First-principles data

Crystal	Symmetry	Functional	Remark	Result
Mg3Mn2HgS6	P3m1	r2SCAN	not the ground state	volume of the unit cell (12 atoms) 276.8 Å³
ZrSSe	P3m1, No. 156	SevenNet-0+D3(BJ) (machine-learned potential)	-	volume of the unit cell 68.51 Å³; number of atoms in the cell 3; volume per atom 22.84 Å³
yttrium nickel phosphide YNiP2	I-4m2, No. 119	SevenNet-0 (machine-learned potential)	-	volume of the unit cell 135.5 Å³; number of formula units Z 2; volume per atom 16.94 Å³
Cs-Au-Ga compound Cs3Au4Ga	Pmmn, No. 59	r2SCAN	-	volume of the unit cell (Z = 2) 604.5 Å³